Simulation summary

PdSn2 (space group Fm-3m) by PET-OMAD-S (machine-learned potential) → lowest optical phonon frequency at Γ (imaginary shown as negative) 129.8 1/cm
Al2ZrO5 (space group Cmcm), -1% biaxial strain in the (001) plane by r2SCAN → lowest optical phonon frequency at Γ (imaginary shown as negative) -73.22 1/cm, direction-averaged optical dielectric constant 3.437, static refractive index n(0) averaged over directions 1.854